DFT results

Calculations on the MgTa₂O₆(100) [P4₂/mnm]/SiO₂(101) [I-42d] heterojunction with r2SCAN+rVV10 with HSE06 band edges yield a conduction band offset ΔEc (positive if lower in SiO₂) of -2.43 eV.

With r2SCAN+rVV10 with HSE06 band edges, we obtain for the C(111) [Fd-3m]/PdS(110) [P4₂/m] heterojunction a conduction band offset ΔEc (positive if lower in PdS) of 3.59 eV.